Q: What does r2SCAN with spin–orbit coupling give for CoNi7Cu4 [P-3m1]?
A: The m_orb(Co) for M ∥ c is 0.075 μB and the orbital magnetic moment of cobalt with spins along the a axis is 0.071 μB.

Q: What does r2SCAN with spin–orbit coupling give for Pd2Ni7Y3 [No. 166]?
A: The m_orb(Pd) for M ∥ c is 0.003 μB and the orbital magnetic moment of palladium with spins along the a axis is 0.004 μB.

Task: estimate the r2SCAN with spin–orbit coupling result for NiV [No. 51].
Answer: orbital magnetic moment of vanadium with spins along the a axis -0.008 μB and m_orb(V) for M ∥ c -0.004 μB

Q: What does r2SCAN with spin–orbit coupling give for NiFeTi2 [No. 123]?
A: The m_orb(Ti) for M ∥ c is -0.008 μB, the m_orb(Ni) for M ∥ c is 0.007 μB, the orbital magnetic moment of titanium with spins along the a axis is -0.008 μB and the orbital magnetic moment of nickel with spins along the a axis is 0.012 μB.

Task: estimate the r2SCAN with spin–orbit coupling result for PtRhCoHf [No. 47].
Answer: m_orb(Hf) for M ∥ b -0.006 μB, m_orb(Co) for M ∥ b 0.069 μB and m_orb(Co) for M ∥ c 0.049 μB

Task: estimate the r2SCAN with spin–orbit coupling result for Rh3Co3Mo2 [No. 187].
Answer: m_orb(Co) for M ∥ c 0.075 μB, m_orb(Rh) for M ∥ c 0.006 μB and orbital magnetic moment of cobalt with spins along the a axis 0.059 μB

Task: estimate the r2SCAN with spin–orbit coupling result for IrFe4Mo [No. 216].
Answer: orbital magnetic moment of molybdenum with spins along the a axis -0.030 μB, orbital magnetic moment of iron with spins along the a axis 0.088 μB and orbital magnetic moment of iridium with spins along the a axis 0.073 μB

Q: What does r2SCAN with spin–orbit coupling give for PtFeZr4 [No. 124]?
A: The orbital magnetic moment of zirconium with spins along the a axis is -0.002 μB and the orbital magnetic moment of iron with spins along the a axis is 0.040 μB.